Computed values

WFe2Ni (P4/mmm) by optB88-vdW → formation energy -0.01 eV per atom
Cs2Sc2NpS6 (C2/m) by r²SCAN+rVV10 → formation energy -2.00 eV per atom
AlInGaBAs4 (Pm) by r2SCAN → formation energy -0.24 eV per atom
TiTa3Co2 (Fmm2) by r2SCAN → formation energy -0.17 eV per atom
NaRh2O4 (Pnma) by r2SCAN → formation energy -1.21 eV per atom
Ca2UMoO6 (R3) by r²SCAN+U → formation energy -3.11 eV per atom
Ta2IrCo3Ni2 (Cmmm) by r2SCAN → formation energy -0.30 eV per atom
Rb2NiAs2 (Cmcm) by r²SCAN+rVV10 → formation energy -0.52 eV per atom
Pb6SiO8 (F-43m) by LDA (remark: doubtful: it includes the strain energy of another functional's geometry) → formation energy -1.67 eV per atom
Ce3Hf2ZrP6 (C2/m) by r2SCAN → formation energy -1.61 eV per atom
Na2Zn3(SeO3)4 (C2/c) by r²SCAN+D3 → formation energy -1.33 eV per atom
K3PaSn2O6 (P-3m1) by r2SCAN → formation energy -2.35 eV per atom
VCrFe14 (Cmmm) by r2SCAN → formation energy -0.01 eV per atom
NpOF4 (I4/m) by r²SCAN+rVV10 → formation energy -3.23 eV per atom
AgTe2S (Cm) by r²SCAN+rVV10 → formation energy 0.03 eV per atom
Ba3ZrNb2O9 (P-3m1) by r2SCAN → formation energy -3.26 eV per atom